Simulation summary

Formula  Space group  System  Method  Remark  Result
Al2Te5  Cmc21  -  DD-RSH-CAM  -  computed smallest direct gap 1.677 eV
orthorhombic antiperovskite Ca3AsN  -  arsenic vacancy  r2SCAN with HSE06 band edges  further charges may be stable  emission width at 300 K (electron capture at charge +2) 0.36 eV
NiYP2  No. 119  -  HSE06 hybrid DFT  -  lowest optical phonon at the zone centre (negative if imaginary) 174.8 cm⁻¹
Zn5SrTe6  No. 12  -  r2SCAN meta-GGA  -  computed smallest direct gap 0.880 eV
Au2InSn3  Ibam  -  r2SCAN meta-GGA  -  mean Bader basin volume (Au) 26.6 Å³; mean Bader basin volume (In) 26.4 Å³; mean Bader basin volume (Sn) 25.4 Å³
Y2PdPtAl4  Amm2  -  r2SCAN meta-GGA  -  mean Bader charge (Y) 1.65 e; mean Bader charge (Pd) -3.24 e; mean Bader charge (Pt) -3.99 e; mean Bader charge (Al) 0.98 e
Ba2DyReO6  Fm-3m  -  r2SCAN meta-GGA  -  quadrupole coupling size (O) 1.31 MHz; highest NQR line (O) 0.391 MHz
C10H18Cl4CuN4  P-1  -  r2SCAN+rVV10  -  mean Bader basin volume (N) 13.3 Å³; mean Bader basin volume (H) 5.6 Å³; mean Bader basin volume (Cu) 13.0 Å³; mean Bader basin volume (C) 9.4 Å³; mean Bader basin volume (Cl) 32.3 Å³
amorphous Ge30As6Te64  -  -  r2SCAN+rVV10  a learned potential made the glass; this method failed its lab check; its conductivities tend to be low  Allen-Feldman thermal conductivity at 300 K 0.134 W/(m K); thermal diffusivity at 300 K 0.112 mm²/s
NbTa8  No. 139  -  r2SCAN meta-GGA  -  bulk modulus 200 GPa
Y6As5Te  No. 12  -  r2SCAN meta-GGA  -  energy of formation -1.81 eV per atom
PtWNb6  No. 139  -  PET-OMAD-S (machine-learned potential)  -  elastic constant C44 52.92 GPa; Poisson's ratio (Hill average) 0.364; longitudinal speed of sound in a polycrystal 4.715 km/s; transverse speed of sound in a polycrystal 2.179 km/s; elastic Debye temperature 284.5 K
SnAuCu2  No. 40  -  r2SCAN meta-GGA  -  volume 16.0 Å³ per atom
VAg2F6  No. 14  -  r2SCAN+U  -  site moments (V) 0.78 μB
Pb3FeZr5  No. 193  -  r2SCAN meta-GGA  metallic, and in good metals electrons carry most of the heat  bulk over shear modulus 1.72; longitudinal sound speed 4.44 km/s; transverse sound speed 2.54 km/s; mean sound speed 2.82 km/s; Debye temperature 300 K; minimum lattice thermal conductivity 0.68 W/(m K)
AlYI6  No. 43  -  HSE06 hybrid DFT  -  computed band gap 2.90 eV
TlPbAs3S6  Fdd2  -  r2SCAN meta-GGA  -  mean Bader charge (Tl) 0.68 e; mean Bader charge (Pb) 1.11 e; mean Bader charge (As) 0.87 e; mean Bader charge (S) -0.73 e
Cr4VTa  No. 216  -  r2SCAN meta-GGA  -  nearest neighbours (Cr–Cr) 2.39 Å; nearest neighbours (Ta–Cr) 2.81 Å; nearest neighbours (V–Cr) 2.81 Å
NiCo2W  No. 139  -  r2SCAN meta-GGA  -  field gradient Vzz (Ni) -1.26 ×10²¹ V/m²; field gradient's asymmetry (Ni) 0.00; quadrupole coupling size (Ni) 4.92 MHz; highest NQR line (Ni) 2.46 MHz
GaAgSiSe4  No. 82  on the lattice of AgInSiSe4  RS-DDH  -  computed smallest direct gap 2.655 eV
MoW2Se6  No. 187  molybdenum vacancy, in the growth that favours it most  r2SCAN+rVV10 with HSE06 band edges  -  formation energy with Fermi level in mid gap 3.29 eV
Na12Co4TaO28C4P3  No. 1  -  r2SCAN+U  -  net moment 0.00 μB per atom
LaRh2SiP  I4mm  -  r2SCAN meta-GGA  -  density 7.891 g/cm³; mean distance to the nearest neighbour 2.558 Å; mean distance from Rh to its 4 nearest neighbours 2.428 Å
IrNi2ScB  No. 123  -  r2SCAN meta-GGA  -  unscreened plasma energy of free electrons 3.78 eV; lowest plasmon 15.42 eV; sunlight absorbed by an opaque piece 48 %; daylight through a 10 nm film 23 %; width of hyperbolic range 0.00 eV; mean interband ε2 from 800 to 2500 nm 24
TiZr7O8Se8  No. 146  -  r2SCANh  -  computed band gap with spin-orbit coupling 2.24 eV; density 6.16 g/cm³; energy above competing phases 71 meV/atom
I4/mmm MoSi2(001)/Pnma Ca3SiO(001) contact  -  -  r2SCAN+rVV10 with HSE06 band edges  this method failed a lab check: a barrier's change between two metals on one substrate  electron barrier 0.849 eV; hole barrier -0.296 eV
V3Mg2O8  No. 186  -  r2SCAN+U  -  net moment 0.23 μB per atom
HfK2Te2Br  No. 164  -  r2SCAN+rVV10  -  density 5.22 g/cm³; energy above competing phases 46 meV/atom; cohesive energy 3.84 eV/atom; states at Fermi level 0.37 per eV per atom
Y2VO5  P212121  -  r2SCAN+U  -  volume 12.7 Å³ per atom
TaAg2SbO6  No. 12  -  r2SCAN meta-GGA  -  electronic permittivity 4.33; lowest optical vibration at Γ 35 cm⁻¹; highest vibration at Γ, with the longitudinal shift 958 cm⁻¹
Pd3Ca2Ge2  No. 12  -  r2SCAN meta-GGA  -  field gradient Vzz (Ca) 1.80 ×10²¹ V/m²; field gradient's asymmetry (Ca) 0.66; quadrupole coupling size (Ca) 1.78 MHz; highest NQR line (Ca) 0.364 MHz; field gradient Vzz (Ge) -4.26 ×10²¹ V/m²; field gradient's asymmetry (Ge) 0.14
TlFr3As2  No. 72  -  r2SCAN+rVV10  -  electrons per atom (filled shells, Tl 6s) 1.3; band centre from the valence band top (filled shells, Tl 6s) -5.94 eV; electrons per atom (filled shells, Tl 6p) 1.8; electrons per atom (filled shells, As 4s) 1.7; band centre from the valence band top (filled shells, As 4s) -9.36 eV; electrons per atom (filled shells, As 4p) 4.2